Formula, Space group, Method, Remark, "E_mix (ref. Ba₂SnO₄ and Sr₂SnO₄, both I4/mmm) [meV/atom]"
BaSr3Sn2O8, Amm2, SevenNet-0 (machine-learned potential), doubtful: the cell and its end members may not have kept one structure, 10.20